Q: What does PBEsol+DMFT give for ordered Mn$_{2}$Ga$_{0.5}$Al$_{0.5}$ (Cmmm)?
A: The linear specific heat coefficient γ is 11.481 mJ/(mol K²).

Q: What does r2SCAN meta-GGA give for the strontium palladium gallium silicide Sr$_{2}$Pd$_{3}$Ga$_{4}$Si (P-4m2)?
A: The E$_{hull}$ is 69 meV per atom, the cohesive energy per atom is 3.84 eV atom⁻¹, the DOS at E$_{F}$ is 0.46 per eV per atom, the bare electronic specific heat coefficient γ is 10.9 mJ/(mol K²) and the crystal density is 6.72 g/cc.

Q: What does PBEsol+DMFT give for Si$_{3}$NbO$_{8}$ (Cmmm)?
A: The linear specific heat coefficient γ is 3.70 mJ/(mol K²).

Q: What does r2SCAN meta-GGA give for intermetallic Ti$_{2}$Sn (P6$_{3}$/mmc)?
A: The 298.15 K entropy is 93.96 J/(mol K).

Task: estimate the r2SCAN meta-GGA result for TiCoBi (F-43m).
Answer: constant-volume heat capacity at 50 K 18.0 J/(mol K), constant-volume heat capacity at 100 K 43.2 J/(mol K), constant-volume heat capacity at 200 K 63.9 J/(mol K), constant-volume heat capacity at 298 K 69.6 J/(mol K), constant-volume heat capacity at 600 K 73.5 J/(mol K) and constant-volume heat capacity at 1000 K 74.4 J/(mol K)

Task: estimate the r2SCAN meta-GGA result for tau-Co$_{23}$B$_{6}$.
Answer: S$_{vib}$ at 50 K 32 J/(mol K), S$_{vib}$ at 100 K 162 J/(mol K), S$_{vib}$ at 200 K 450 J/(mol K), S$_{vib}$ at 298 K 679 J/(mol K), S$_{vib}$ at 600 K 1140 J/(mol K) and S$_{vib}$ at 1000 K 1499 J/(mol K)

Q: What does r2SCAN meta-GGA give for CuCrTeO$_{6}$ (P4$_{2}$nm)?
A: The constant-volume heat capacity at 50 K is 14.4 J/(mol K), the constant-volume heat capacity at 100 K is 56.7 J/(mol K), the constant-volume heat capacity at 200 K is 126.9 J/(mol K), the constant-volume heat capacity at 298 K is 165.6 J/(mol K), the constant-volume heat capacity at 600 K is 206.1 J/(mol K) and the constant-volume heat capacity at 1000 K is 217.8 J/(mol K).

Task: estimate the PET-OMAD-S (machine-learned potential) result for HfNbC2 (P4/mmm).
Answer: 298.15 K entropy 75.88 J/(mol K)